First-principles data

Q: What does r²SCAN+rVV10 give for C13H10ClNO2 in P-1, No. 2?
A: The energy above hull is 232 meV/atom, the cohesive energy is 5.20 eV/atom and the density is 1.53 g/cm³.

Q: What does r2SCAN give for HfTaNiP in P21/m?
A: The energy of formation is -0.88 eV per atom.

Task: estimate the r²SCAN + spin-orbit coupling result for AlZn2AgSe4 in I-42m, No. 121.
Answer: undoped Seebeck coefficient with scattering by density of states (900 K) -874 μV/K

Q: What does r²SCAN+U give for dibarium ferrite in C2/c, No. 15?
A: The gap slope with pressure is -10.1 meV/GPa, the theoretical gap slope with log volume is 0.78 eV, the theoretical least direct gap slope with log volume is 1.23 eV, the log moment slope with log volume is 0.11 and the hydrostatic bulk modulus is 77.1 GPa.

Q: What does r²SCAN+D3(BJ) give for AlBrI2 in P-1, No. 2?
A: The lowest optical phonon at the zone centre (negative if imaginary) is 22.17 cm⁻¹.

Q: What does HSE06 + spin-orbit coupling give for electrons in Ba2CaMgAl2F14 in C2/c?
A: The Seebeck coefficient at 600 K (doping 1e+18 per cm³) is -497 μV/K, the Seebeck coefficient at 600 K (doping 1e+19 per cm³) is -301 μV/K and the Seebeck coefficient at 600 K (doping 1e+20 per cm³) is -127 μV/K.

Task: estimate the r²SCAN+rVV10 result for C5H5AgO4 in P21.
Answer: electron mass (along b) 5.3 m_e, electron mass (at 13° from the normal to the bc plane) 9.6 m_e and electron mass (at 13° from c) 14 m_e

Q: What does r2SCAN give for Mo2Al2O7 in P-1, No. 2?
A: The shear modulus is 126 GPa and the Young's modulus is 318 GPa.

Q: What does r2SCAN give for CsSn in P-43n?
A: The electrons per atom (filled shells, Cs 5p) is 6.0, the band centre from the valence band top (filled shells, Cs 5p) is -9.79 eV, the electrons per atom (filled shells, Sn 5s) is 1.6, the band centre from the valence band top (filled shells, Sn 5s) is -5.97 eV, the electrons per atom (filled shells, Sn 5p) is 3.0 and the band centre from the valence band top (filled shells, Sn 5p) is -1.14 eV.

Q: What does HSE06 give for WGaBaO5 in C2/c, No. 15?
A: The theoretical least direct gap is 1.48 eV.

Q: What does r²SCAN+D4 give for Ge3AsP2 in C2/m, No. 12?
A: The lattice thermal conductivity along a at 300 K by the Boltzmann equation in r2SCAN is 6.87 W/(m K), the lattice thermal conductivity along b at 300 K by the Boltzmann equation in r2SCAN is 40.89 W/(m K), the lattice thermal conductivity along c at 300 K by the Boltzmann equation in r2SCAN is 9.84 W/(m K), the share of the heat-carrying phonons' scattering that is by four-phonon collisions at 300 K by the Boltzmann equation in r2SCAN is 6.3 %, the free path beyond which half of the heat is carried at 300 K by the Boltzmann equation in r2SCAN is 120.7 nm and the mean lattice thermal conductivity with one isotope of each element at 300 K by the Boltzmann equation in r2SCAN is 22.56 W/(m K).

Q: What does r2SCAN give for InBN2 in P-4m2 (+1.5% biaxial strain in the (110) plane) (remark: doubtful: two programs disagree under PBEsol)?
A: The lattice thermal conductivity along the c axis at 300 K is 17.94 W/(m K).